DFT results

Q: What does DFT-PBEsol give for cubic Ti2MoPt (Fm-3m, cubic)?
A: The frequency of the lowest Γ-point optical mode (negative values denote imaginary frequencies) is 185.8 cm-1, the mean coefficient of linear thermal expansion at T = 300 K is 7.056 10⁻⁶/K, the macroscopic Grüneisen parameter at 300 K is 1.745, the isobaric heat capacity C_p at T = 300 K is 94.00 J/(mol K) and the third-law entropy at 298.15 K is 114.84 J/(mol K).

Task: estimate the DFT (r2SCAN) result for orthorhombic V2MnB2 (Immm, orthorhombic).
Answer: energy above the ground-state hull 118 meV per atom, E_coh per atom 5.61 eV/atom, electronic DOS g(E_F) 0.51 per eV per atom, γ_band 6.00 mJ/(mol K²) and density 6.20 g/cc